DFT results

Sr3MgPbSn [Pmc21]
functional: r²SCAN with spin-orbit coupling
proportion of conduction band edge spin polarization along one axis, r2SCAN meta-GGA: 91 %
r2SCAN VBM valley splitting: 0.000 meV

KPbSnH [P3m1, No. 156]
functional: r²SCAN with spin-orbit coupling
proportion of conduction band edge spin polarization along one axis, r2SCAN meta-GGA: 50 %
CBM spin splitting (r2SCAN): 82 meV
VBM spin splitting (r2SCAN): 0.000 meV
CBM Rashba splitting parameter calculated with r²SCAN: 3.63 eV Å
r2SCAN Rashba coefficient αR at the valence band maximum: 0.04 eV Å